Computed values

At the r²SCAN+rVV10 level, CaP2F12 (space group P-4m2, #115) shows a band gap pressure coefficient of 49.7 meV/GPa, a theoretical derivative of the band gap with respect to ln V of -0.99 eV, a theoretical volume deformation potential of the minimum direct band gap of -0.94 eV and an inverse volume compressibility of 19.9 GPa.

According to DFT-r2SCAN, Ru5Nb6Ta (space group Cmmm, #65) has a cohesive energy with SOC of 6.59 eV per atom.

According to r²SCAN+rVV10, ZrSi2(021) [Cmcm] grown on CaAgP(10-10) [P-62m] (remark: this method failed a lab check: work of separation) has a work of separation (WoS) of 1.77 J/m^2.

According to DFT-r2SCAN, Mn(N2H4)(SO4) (space group Pccn) has a band gap pressure coefficient of -64.0 meV/GPa, a theoretical derivative of the band gap with respect to ln V of 2.38 eV, a theoretical volume deformation potential of the minimum direct band gap of 2.95 eV, a slope of ln(magnetic moment) vs. ln(volume) of 0.01 and an inverse volume compressibility of 37.1 GPa.

At the r²SCAN with HSE06 band edges level, Ti on Al's site in α-Al2O3 (space group R-3c) shows a zero-phonon line energy E_ZPL for capture of a hole by the defect with charge 0 of 4.48 eV, a Franck–Condon relaxation energy on hole trapping by the 0 charge state of 1.17 eV, a ⟨ħω⟩ (h⁺ capture, initial q = 0) of 90 meV, a lower-bound Huang-Rhys factor for capture of a hole by the defect with charge 0 of 13.0, a ΔE_b (classical, nonradiative hole capture, q = 0) of 2.33 eV and a PL peak position for radiative hole capture by the 0 charge state of 3.31 eV.

At the DFT-r2SCAN level, EuGa2Si2O8 (space group P-3) (at 300 K) shows a frequency at which the normalised accumulated lattice thermal conductivity for 100 nm crystallites reaches 50% of 57 cm^-1 and a frequency at which the normalised accumulated lattice thermal conductivity for 100 nm crystallites reaches 90% of 194 cm^-1.

At the DFT-PBEsol level, chalcopyrite CuGaSe2 (space group I-42d) (+2.25% biaxial strain in the (110) plane, other dimensions held) shows a minimum optical phonon frequency ω_min at the Γ point (imaginary modes negative) of 66.82 cm^-1.

According to DFT-r2SCAN, CuSn2Sb3 (space group Cc) has a K_0 of 49 GPa.